Calculated properties

Mg4ZnSe5 (space group R3m) was studied in BLYP, where its unit-cell volume (hexagonal axes) equals 816.3 Å³, its number of atoms in the cell equals 30 and its volume per atom equals 27.21 Å³.

Cs2Pt (space group Fm-3m) was studied in PBEsol, where its unit-cell volume equals 494.5 Å³, its number of formula units Z equals 4 and its volume per atom equals 41.21 Å³.

Gd2NF3 (space group Ibam) was studied in r2SCAN, where its unit-cell volume (Z = 4) equals 371.3 Å³ and its volume per atom equals 15.47 Å³.

tetragonal LaOF (space group P4/nmm) was studied in HSE06, where its unit-cell volume equals 96.36 Å³ and its number of formula units Z equals 2.

LaMnPb (space group P4/nmm) was studied in r2SCAN, where its unit-cell volume equals 164.5 Å³, its number of formula units Z equals 2 and its volume per atom equals 27.42 Å³.

Mg4HfZr3Cu3AgIn4 (space group R3m) was studied in PET-OMAD-S (machine-learned potential), where its unit-cell volume (hexagonal axes, 48 atoms) equals 905.4 Å³.

Mg2CdHgSe4 (space group Cm) was studied in PET-OMat-S (machine-learned potential), where its unit-cell volume equals 457.1 Å³ and its number of atoms in the cell equals 16.

Within r2SCAN, YTaO4 (space group P2_1/c) is found to have a unit-cell volume of 157.4 Å³ and a number of atoms in the cell of 12.

Al2NbO5 (space group P-1) was studied in r2SCAN, where its unit-cell volume (Z = 8) equals 693.1 Å³ and its volume per atom equals 10.83 Å³.

Within SevenNet-l3i5 (machine-learned potential), Rb2HgCrF6 (space group Fm-3m) is found to have a unit-cell volume (40 atoms) of 743.7 Å³.

TiNbSi4 (space group F222) was studied in PET-OMat-S (machine-learned potential), where its unit-cell volume equals 348.0 Å³, its number of formula units Z equals 4 and its volume per atom equals 14.50 Å³.

LaZnGa (space group P6_3mc) was studied in r2SCAN, where its unit-cell volume equals 139.0 Å³ and its number of formula units Z equals 2.

LaCo2In7 (space group I4/mmm) was studied in PBE, where its unit-cell volume (20 atoms) equals 460.2 Å³.

perovskite HoVO3 was studied in HSE06, where its unit-cell volume (20 atoms) equals 221.6 Å³.

Zr2AlSi (space group P2_1/m) was studied in r2SCAN, where its unit-cell volume equals 150.4 Å³ and its number of atoms in the cell equals 8.

zircon-type LuVO4 (space group I41/amd) was studied in AM05, where its unit-cell volume (Z = 4) equals 306.0 Å³.

1T-HfS2 was studied in PET-OMAD-S+D3(BJ) (machine-learned potential), where its unit-cell volume equals 60.76 Å³ and its number of formula units Z equals 1.

BiOSe (space group I4/mmm) was studied in r2SCAN, where its unit-cell volume (Z = 4) equals 247.9 Å³.

ScPtSi2 (space group Cmcm) was studied in r2SCAN, where its unit-cell volume (16 atoms) equals 265.3 Å³.

ScHfN (space group P-6m2) was studied in SevenNet-l3i5 (machine-learned potential), where its unit-cell volume equals 96.45 Å³, its number of atoms in the cell equals 6 and its volume per atom equals 16.08 Å³.

Within r2SCAN+U, CoGeF8 (space group Imm2) is found to have a unit-cell volume (20 atoms) of 230.0 Å³.

CaPdAlSi (space group R3m) was studied in PBEsol, where its unit-cell volume (hexagonal axes, 12 atoms) equals 241.1 Å³.

KLiBe2As2 (space group P-3m1) was studied in mBEEF, where its unit-cell volume equals 112.0 Å³ and its number of formula units Z equals 1.

Zn2SnO4 (space group I-42m) was studied in vdW-DF, where its unit-cell volume (14 atoms) equals 211.4 Å³ and its volume per atom equals 15.10 Å³.